Simulation summary

Calculations on RbCs5I6 (P-3m1) with PBE+D3(BJ) yield a unit cell volume of 673.0 Å³, a number of atoms in the cell of 12 and a volume per atom of 56.08 Å³.